{"compound": "WMnAl", "space_group": "I4mm", "method": "DFT-r2SCAN", "main component Vzz of the EFG tensor at Al [×10²¹ V/m²]": -0.68, "quadrupole asymmetry parameter for aluminum": 0.04, "magnitude of the Al quadrupole coupling constant [MHz]": 2.41, "maximum aluminum nuclear quadrupole resonance (NQR) frequency [MHz]": 0.723}
{"compound": "Ba2Ca2BiSbO", "space_group": "I4mm", "system": "electrons", "method": "HSE06 + spin-orbit coupling", "thermoelectric power (TEP) at 600 K with doping of 1e+18 per cubic centimetre [uV/K]": -333, "thermoelectric power (TEP) at 600 K with doping of 1e+19 per cubic centimetre [uV/K]": -214, "thermoelectric power (TEP) at 600 K with doping of 1e+20 per cubic centimetre [uV/K]": -81}
{"compound": "C₁₄H₁₂Cl₂CuN₄S₂", "space_group": "P2₁", "method": "DFT-HSE06", "calculated smallest direct band-gap energy Eg,dir [eV]": 2.44}
{"compound": "Sr2Pd4AgBi3", "space_group": "P-4m2", "method": "r2SCAN+rVV10", "ΔEf [eV/atom]": -0.57}
{"compound": "SrAg₂Al₃", "space_group": "P6/mmm", "system": "(101̄1)-oriented surface, Ag termination above Al and, on the other side, SrAl₂ termination above Ag", "method": "DFT-r2SCAN", "γ_avg [J m⁻²]": 1.13, "mean surface stress (fxx + fyy)/2 (tension positive) [N/m]": 1.2}
{"compound": "SiS2", "space_group": "I212121", "method": "DFT-r2SCAN", "effective mass of electrons [mₑ]": 0.69}
{"compound": "Cd3ZnTe4", "space_group": "P-43m", "method": "r2SCAN+rVV10", "calculated min. direct gap (incl. SOC) [eV]": 1.03}
{"compound": "La₂FeSn₂", "space_group": "C2/m", "system": "119Sn Mössbauer spectrum", "method": "DFT-r2SCAN", "average isomer shift relative to CaSnO₃ or SnO₂ [mm/s]": 1.84}
{"compound": "MoB₂(101̄4) on AlGaN₂(010) [wurtzite (10-10)]", "method": "r2SCAN+rVV10", "shortest interatomic distance across the interface [angstrom]": 1.56, "potential step due to the interface dipole [eV]": 0.825}
{"compound": "ZrTiNi", "space_group": "P4/nmm", "method": "DFT-r2SCAN", "ε1 at 633 nm": 3.6, "ε2 at 633 nm": 22}
{"compound": "Be2Hf7O16", "space_group": "Fm-3m", "method": "DFT-r2SCAN", "shear modulus of elasticity [GPa]": 97, "modulus of elasticity [GPa]": 249}
{"compound": "La₂CrSbO₇", "space_group": "Imma", "method": "r2SCAN+U and HSE06", "ν of the strongest IR band [1/cm]": 375, "integrated intensity of the strongest infrared absorption band [km/mol]": 2153, "sum of IR intensities [km/mol]": 9508, "max. polar LO freq. [1/cm]": 700}
{"compound": "C₁₈H₁₂N₂S₂", "space_group": "P1̄", "method": "HSE06+D3(BJ)", "volume per atom [Å³ per atom]": 10.5}
{"compound": "Ir5Rh3", "space_group": "P4/mmm", "method": "DFT-r2SCAN", "remark": "without LO-TO splitting", "highest optical phonon frequency at Γ [1/cm]": 215}
{"compound": "NaBiTe₂", "space_group": "R3̄m", "method": "perturbation theory (r2SCAN)", "high-frequency dielectric constant ε∞ used in the AMSET calculation": 12.0}
{"compound": "benjaminite (Ag₃Bi₇S₁₂)", "method": "DFT-r2SCAN", "volume per atom [Å³ per atom]": 24.6}